Calculated properties

* LaY2AlO6 (R3): PBEsol cell volume V (hexagonal axes, Z = 3) 377.9 Å³
* Ba2NbO6Ti (P4/mmm): N12 cell volume V 129.7 Å³, number of formula units Z 1
* Al2Hf2NiTi3Zr (Pm): PBEsol cell volume V 158.2 Å³, number of formula units Z 1
* Cu2Rh (Cmcm): r2SCAN cell volume V (Z = 4) 148.8 Å³, volume per atom 12.40 Å³
* Fe5Ni2Pt3 (P2/m): LDA cell volume V 120.8 Å³, number of formula units Z 1
* rock-salt BaTe (Fm-3m): r2SCAN cell volume V 352.3 Å³, number of atoms in the cell 8
* CoNiV2Sb4 (P312): r2SCAN cell volume V (Z = 3) 466.8 Å³
* N2Nb3 (R-3c): HSE06 cell volume V (hexagonal axes, 30 atoms) 366.0 Å³
* Cu2RhTi (I4/mmm): MACE-MPA-0 (machine-learned potential) cell volume V 107.3 Å³, number of atoms in the cell 8, volume per atom 13.41 Å³
* CuHfInSe4 (Imma): r2SCAN cell volume V (Z = 4) 666.1 Å³
* potassium tellurite (P-3): PBE cell volume V (Z = 2) 256.4 Å³
* Ge4SSeTe2 (P2/m): PET-OMat-S (machine-learned potential) cell volume V 194.0 Å³, number of formula units Z 1